Sr2RhMnN in P4/mmm
functional: MS0
unit cell volume: 113.5 Å³
number of atoms in the cell: 5

TlAuI6 in C2/m, monoclinic
functional: DFT-PBEsol
unit cell volume: 612.4 Å³
number of atoms in the cell: 16
volume per atom: 38.28 Å³

Hf2Ag in I4/mmm
functional: DFT (r2SCAN)
unit cell volume (6 atoms): 122.7 Å³

monticellite (calcium magnesium orthosilicate)
functional: PBEsol, at 300 K with vibrations, on the crystal relaxed again in that
unit cell volume: 343.8 Å³
number of formula units Z: 4
volume per atom: 12.28 Å³

LiF2H in R-3m
functional: DFT-PBEsol
unit cell volume (hexagonal axes, 12 atoms): 101.6 Å³
volume per atom: 8.466 Å³

PNO2Cl6 in C2/m, monoclinic
functional: r2SCAN+D3(BJ)
unit cell volume (Z = 2): 426.5 Å³

V3Ru2 in P4/mmm, tetragonal
functional: MACE-MPA-0 (machine-learned potential)
unit cell volume (10 atoms): 135.5 Å³

La5Co5Ga in Cmcm, orthorhombic
functional: DFT (r2SCAN)
unit cell volume: 963.2 Å³
number of atoms in the cell: 44